DFT results

Cr3 V2 (space group I4/mmm, No. 139) by r2SCAN meta-GGA (remark: metallic, and in good metals electrons carry most of the heat) -> Pugh ratio (K/G) 1.51, longitudinal speed of sound 5.76 km/s, shear-wave speed c$_{s}$ 3.42 km/s, average sound velocity 3.78 km/s, Debye temp. 482 K, κ$_{min}$ 1.3 W/mK